{"formula": "Y2Ru2O7", "sg": "Fd-3m", "xc": "r²SCAN+U", "remark": "the magnetic order is undecided", "net magnetization [μ_B/atom]": 0.00}
{"formula": "LaHfCu", "sg": "#129", "xc": "r²SCAN", "plasma frequency [eV]": 4.61, "rms band velocity at the Fermi level [×10⁵ m/s]": 4.62, "ρλ [×10⁻¹⁶ Ω m²]": 11.4, "minimum unscreened plasma frequency [eV]": 2.31, "ω_p,max [eV]": 5.41, "product of bulk resistivity and mean free path (ρ_0λ) along the optimal axis [×10⁻¹⁶ Ω m²]": 8.50}